DFT results

Crystal, Symmetry, System, Method, Remark, Result
Mg2Co3O8, P-1, at 300 K, r2SCAN+U, -, median mean free path of heat-carrying phonons 56 nm; median speed of heat-carrying phonons 4.5 km s⁻¹; median heat-carrier lifetime 11 ps
CsFeAlH6, P312, -, r2SCAN + spin-orbit coupling, -, "bandgap (r2SCAN, SOC included) 1.65 eV"
orthorhombic calcium pentafluoroaluminate, P2₁2₁2₁, -, r2SCAN, -, electron m* (∥ c) 0.54 m₀; electron effective mass me* along the b direction 0.55 m₀; electron m* (∥ a) 0.57 m₀
orthorhombic Na₂AgAuTe₂, Amm2, -, HSE06, doubtful: it includes the strain energy of another functional's geometry, ΔE relative to the P6̄m2 configuration 1.605 meV atom⁻¹
Hf4C2TeSe, P-6m2, -, r2SCAN, -, width of the hyperbolic region 0.00 eV; average imaginary part of the interband relative permittivity (800–2500 nm) 30
orthorhombic perovskite yttrium scandate, -, "Sc(2p) photoemission peak, reference: scandium, in space group 194", r2SCAN, -, binding energy relative to the valence band maximum 398.06 eV; core-level shift -0.24 eV; initial-state contribution to the core-level shift -2.93 eV; final-state contribution to the core-level shift 2.69 eV
AgMg2PuO6, R3, -, r2SCAN shifted to the HSE06 gap, -, zero-frequency electronic refractive index 2.58; clamped-ion dielectric permittivity ε(∞) 6.68; n at 589 nm 4.23; long-wavelength refractive-index anisotropy 0.070; birefringence (λ = 589 nm) 0.874; photon energy at which the direct absorption coefficient reaches 1 μm⁻¹ 2.03 eV
monoclinic Sc₄Mn₂Fe₂Si₃Ge, Pm, "(010) biaxial strain, ε∥ = +3%, ε⊥ = 0", PBEsol, -, density of electronic states g(E) within roughly 0.4 eV on either side of the Fermi level 0.790 states/eV per atom; spin polarization around the Fermi energy -8.03 %; largest local magnetic moment (spin contribution) 1.804 μB; strain energy 22.81 meV atom⁻¹; mean in-plane stress σ∥ (positive = tensile) 7.646 GPa
orthorhombic ErNiSi₃ (131) surface, Cmmm, "outermost layer NiSi₃, subsurface 2 Er", r2SCAN, -, isotropic surface stress f (tensile positive) -0.4 N/m
tetragonal Ti₄MoPd, P4/mmm, -, r2SCAN, -, width of the hyperbolic region 0.00 eV; average imaginary part of the interband relative permittivity (800–2500 nm) 55
La2Co2Al, Immm, -, HSE06, -, density of electronic states g(E) within roughly 0.2 eV on either side of the Fermi level 0.579 states/eV per atom; shear modulus (VRH average) 19.57 GPa; VRH Young's modulus 53.83 GPa; Poisson's ratio (Hill) 0.375; aggregate compressional wave velocity VP 3.784 km s⁻¹; vt (polycrystal) 1.692 km s⁻¹
amorphous Ti0.83Zr0.17O2, -, -, r2SCAN+rVV10, a learned potential made the glass; this method failed its lab check; its conductivities tend to be low, κAF(600 K) 1.45 W m⁻¹ K⁻¹
Fe4Ni5Rh2, P-1, -, r2SCAN, -, electric field gradient (EFG) Vzz at rhodium nuclei 1.75 ×10²¹ V/m²; EFG asymmetry parameter η at the Rh site 0.27
tetragonal TiRuRhZn, P4mm, -, PBEsol, -, C13 159.7 GPa; C33 310.1 GPa; C44 84.56 GPa; Poisson's ratio (Hill) 0.319; aggregate compressional wave velocity VP 5.884 km s⁻¹; vt (polycrystal) 3.033 km s⁻¹
tetragonal Li₂BaBe₄O₆, P4/ncc, -, r2SCAN shifted to the HSE06 gap, -, no(589 nm) 1.76; refractive index for 589 nm light polarised parallel to the c-axis 1.75
1T-titanium ditelluride, -, at a temperature of 600 K, r2SCAN+rVV10, -, cubic anharmonic force as a percentage of the harmonic force at classical thermal displacements 26; Γ_4ph as a percentage of Γ_total for heat-carrying phonons 8; coherence contribution to lattice thermal conductivity in percent 2
rhombohedral platinum disulfide, R3̄m, "neutral Pt vacancy defect, platinum-rich environment", r2SCAN+rVV10, -, E_f 4.1 eV
rhombohedral Pb₃Cd₂S₃Te₂, R3m, -, PET-MAD-S 1.6 (machine-learned potential), -, C44 24.97 GPa; Poisson's ratio (Hill) 0.344; aggregate compressional wave velocity VP 3.259 km s⁻¹; vt (polycrystal) 1.587 km s⁻¹; Debye temperature (elastic) 176.8 K
Y4Rh9Ga5, R-3m, -, r2SCAN, -, number of electrons in occupied 4d states per Y atom 1.9; occupied Y 4d band centre relative to EF -2.36 eV; number of electrons in occupied 4d states per Rh atom 8.4; occupied Rh 4d band centre relative to EF -2.40 eV; number of electrons in occupied 4s states per Ga atom 1.1; occupied Ga 4s band centre relative to EF -7.08 eV
tetragonal Cu₃Te₂, P4̄2₁m, -, r2SCAN, elastically unstable, ρ_calc 7.25 g/cm^3
triclinic RbUI₂Br₈, P1̄, -, r2SCAN+rVV10, -, me* 3.10 m₀
Li16Nb2ON8, R-3, -, r2SCAN, -, average on-site force constant of Li 82 N/m; average on-site force constant of Nb 637 N/m; average on-site force constant of O 136 N/m; average on-site force constant of N 213 N/m
LaMn2GeSi, I4mm, "(100) surface, 8.0 Å film", PBEsol+DMFT, -, calculated Eg 0.0 eV
monoclinic BaBiAlO₄, P2₁/m, -, r2SCAN, -, electric field gradient (EFG) Vzz at barium nuclei -11.1 ×10²¹ V/m²; EFG asymmetry parameter η at the Ba site 0.14; absolute value of the nuclear quadrupole coupling constant of barium 63.4 MHz; highest-frequency Ba NQR line 31.8 MHz; electric field gradient (EFG) Vzz at bismuth nuclei -59.1 ×10²¹ V/m²; EFG asymmetry parameter η at the Bi site 0.00
Na6CoCl8, R-3m, -, r2SCAN+U shifted to the HSE06 gap, -, zero-frequency electronic refractive index 1.60; clamped-ion dielectric permittivity ε(∞) 2.56; n at 589 nm 1.62; Vd 47; photon energy at which the direct absorption coefficient reaches 1 μm⁻¹ 5.18 eV; calculated onset energy in excess of the band gap Eg 0.55 eV
LaYMo2C3, Cm, -, r2SCAN, -, worst-axis ρ0λ 30.2 ×10⁻¹⁶ Ω m²
orthorhombic Cu₃TaTe₂Se₂, Cmm2, "temperature: 600, bands: hse06, doping: 19", "Boltzmann transport at a constant relaxation time (r2SCAN's bands fitted to HSE06's, with spin-orbit coupling)", -, thermopower at 600 K for 10¹⁹ cm⁻³ hole doping within the constant scattering time approximation 296 μV/K; conductivity effective mass m*c for 10¹⁹ cm⁻³ p-type doping at 600 K 0.54 m₀; Fermi surface complexity factor at a hole concentration of 10¹⁹ cm⁻³ and 600 K 0.9; maximum p-type power factor at 600 K (τ = 10 fs) 12.2 μW/(cm K²); peak thermoelectric power factor (PF) for holes along the most favourable axis at 600 K with a constant relaxation time of 10 fs 34.0 μW/(cm K²); p-type PF_best/PF_worst at 600 K and the optimal doping for the best axis 3.4
rhombohedral BaMn(SO₄)₂, R3̄, -, r2SCAN+U shifted to the HSE06 gap, -, zero-frequency electronic refractive index 1.68; clamped-ion dielectric permittivity ε(∞) 2.81; n at 589 nm 1.69; long-wavelength refractive-index anisotropy 0.016; birefringence (λ = 589 nm) 0.016; Vd 74
monoclinic NiPt, Pm, -, r2SCAN, -, worst-axis ρ0λ 15.4 ×10⁻¹⁶ Ω m²; current spin polarisation P 44 %
NaGdRe4O16·4H2O, P-4n2, -, r2SCAN, -, magnetization 0.18 T
monoclinic Tl₂YPuS₄, P2/m, -, r2SCAN+rVV10, -, electron DOS mass mde 12 m₀; NC (300 K) 1.1e+21 cm⁻³; CB1–CB2 separation within the CBM spin channel 0.01 eV; effective hole mass for density of states calculations 16 m₀; VB effective density of states at 300 K 1.6e+21 cm⁻³; energy offset ΔE to the next same-spin valence band 0.13 eV
tetragonal ScMn₂Pd₉, P4/mmm, -, r2SCAN, -, elastic constant C11 205 GPa; elastic constant C12 136 GPa; elastic constant C13 139 GPa; elastic constant C33 205 GPa; elastic constant C44 85.7 GPa; elastic constant C66 82.9 GPa